Simulation summary

crystal  symmetry  system  functional  remark  result
Rh$_4$PtZn$_2$Sn  P4/mmm  -  r2SCAN meta-GGA  -  NN Rh–Pt separation 2.65 Å; NN Rh–Zn separation 2.65 Å; NN Rh–Sn separation 2.68 Å
CsErZnSe$_3$  Cmcm  Mn$_{Zn}$ center  r2SCAN+rVV10 with HSE06 band edges  -  PL FWHM (300 K, hole capture, initial charge -1) 0.33 eV
Ba$_5$AcS$_6$  C2/m  -  r2SCAN+rVV10  -  imaginary part of the interband dielectric function at 0.5 eV 0.62; imaginary part of the interband dielectric function at 0.75 eV 0.16; imaginary part of the interband dielectric function at 1 eV 0.07; imaginary part of the interband dielectric function at 1.25 eV 0.04; imaginary part of the interband dielectric function at 1.5 eV 0.02; imaginary part of the interband dielectric function at 2 eV 0.01
AgNiTe$_2$  R$\bar{3}$m  -  r2SCAN meta-GGA  -  bare intraband plasma frequency ħω_p 5.36 eV; lowest of the three principal unscreened plasma energies 4.57 eV; lowest plasmon energy 16.35 eV; plasmonic FOM (−Re ε/Im ε) at 633 nm 0.57; solar-weighted absorptance of an optically thick sample 38 %; luminous transmittance of a 10 nm thick film 39 %
MnSb$_4$O$_6$Cl$_2$  P2$_1$2$_1$2$_1$  -  r2SCAN+U  -  Weiss temperature -2.9 K
kamiokite (Fe$_2$Mo$_3$O$_8$)  -  -  MS2  -  total magnetic moment per atom 0.00 μ_B/atom
MoNiRhPt  I$\bar{4}$m2  -  r2SCAN meta-GGA  -  calculated band gap in the presence of spin-orbit coupling 0.00 eV
CsZnAcF$_6$  Imma  -  r2SCAN shifted to the HSE06 gap  -  refractive index n along [100] at λ = 589 nm 1.51; n (E ∥ b, λ = 589 nm) 1.51; refractive index along the c axis at 589 nm 1.50
CaGeSiO5  C2/c  O vacancy, site 8f at 0.19 0.43 0.91  r2SCAN with HSE06 band edges  -  no-phonon line energy for hole trapping by the defect in charge state 0 3.16 eV; relaxation energy for hole capture in charge state 0 1.78 eV; avg. phonon energy (h⁺ capture at q = 0) 49 meV; classical hole capture barrier from the configuration coordinate diagram (initial charge 0) 0.27 eV; luminescence peak if a centre of charge 0 captures a hole radiatively 1.38 eV; PL FWHM (300 K, hole capture, initial charge 0) 0.81 eV
FeVP$_2$O$_8$F$_2$  P$\bar{1}$  -  r2SCAN meta-GGA  doubtful: two programs disagree under PBEsol  calculated maximum gap around the Fermi energy 1.202 eV; calculated energy gap between occupied and unoccupied states 1.202 eV
Ba$_2$Si  Pnma  -  r2SCAN + SOC  The undoped crystal's own electrons and holes change the coefficient by 10 μV/K or more up to 10¹⁸ per cm³ at 300 K, up to 10¹⁹ at 600 K and up to 10²⁰ at 900 K, and the second set's often at heavier doping and lower temperature too. Those values, of which some even have their sign reversed, hang on the gap, and on giving electrons and holes the same relaxation time. r2SCAN usually makes a gap too narrow. HSE06 gives these bands a gap of 0.32 eV  intrinsic c-axis conductivity normalised by the relaxation time τ at 300 K 0.023 ×10¹⁸ per Ω m s; intrinsic c-axis conductivity normalised by the relaxation time τ at 600 K 0.35 ×10¹⁸ per Ω m s; intrinsic c-axis conductivity normalised by the relaxation time τ at 900 K 1.3 ×10¹⁸ per Ω m s
Rb$_3$PmF$_6$  P2$_1$/c  -  r2SCAN meta-GGA  4f levels left out  E_above_hull 36 meV/atom; mass density 3.96 g/cm³
PuFe2AsN  Cmcm  -  r2SCAN meta-GGA  -  NN Fe–N separation 1.94 Å; NN Fe–As separation 2.42 Å; NN Pu–N separation 2.56 Å
AgZnAlF$_6$  P$\bar{3}$1c  Pm$_{Ag}$ center  r2SCAN with HSE06 band edges  further charges may be stable  no-phonon line energy for hole trapping by the defect in charge state +1 3.87 eV
ScPt in contact with 6H-SiC(000$\bar{1}$)  -  -  r2SCAN with HSE06 band edges  this method failed its lab check  electron barrier height 1.53 eV; hole barrier height 1.37 eV
ZnZr$_4$N$_3$  P6$_3$/mmc  -  r2SCAN meta-GGA  -  formation energy -1.50 eV/atom
LiAlP$_4$O$_{12}$  Pbcn  -  r2SCAN meta-GGA  -  elastic tensor component C$_{11}$ 138 GPa; elastic tensor component C$_{12}$ 56.7 GPa; elastic tensor component C$_{13}$ 29.3 GPa; elastic tensor component C$_{22}$ 92.7 GPa; elastic tensor component C$_{23}$ 13.0 GPa; elastic tensor component C$_{33}$ 72.1 GPa
LaYGa2  Amm2  -  r2SCAN meta-GGA  -  bare intraband plasma frequency ħω_p 2.30 eV; lowest of the three principal unscreened plasma energies 2.06 eV; lowest plasmon energy 12.74 eV; solar-weighted absorptance of an optically thick sample 49 %; luminous transmittance of a 10 nm thick film 26 %; spectral width of the indefinite-permittivity range 0.00 eV
HfV$_3$In$_2$C$_2$  P3m1  -  r2SCAN meta-GGA  -  electronic density of states N(E$_F$) with SO coupling 0.53 per eV per atom
CoSi$_2$(111)/cubic GeTe(111) interface  -  -  r2SCAN+rVV10  -  d$_{min}$ (film–substrate) 2.37 Å; interface dipole potential step ΔV 0.51 eV
ScGeSbSe$_4$  R3m  -  DFT-LDA  without LO-TO splitting  maximum zone-center phonon frequency (no LO-TO splitting) 277 cm-1
Cs$_3$PdAu$_2$Br$_9$  P$\bar{3}$m1  -  r2SCAN+rVV10  -  n(Cs 5p) per atom summed over filled states 6.0; E$_F$-referenced center of mass of the occupied Cs 5p partial DOS -7.46 eV; n(Pd 4d) per atom summed over filled states 8.8; E$_F$-referenced center of mass of the occupied Pd 4d partial DOS -2.53 eV; n(Au 5d) per atom summed over filled states 9.5; E$_F$-referenced center of mass of the occupied Au 5d partial DOS -3.67 eV
tetragonal RbK₂OsO₄  I-4m2  -  r2SCAN meta-GGA  -  E_above_hull 11 meV/atom; crystal binding energy relative to isolated atoms 4.26 eV/atom; mass density 4.67 g/cm³; heat of formation with spin-orbit effects included -1.518 eV/atom
BaHf$_3$N$_4$  P6$_3$/mmc  -  r2SCAN meta-GGA  -  resistivity × MFP, worst axis 20.0 ×10⁻¹⁶ Ω m²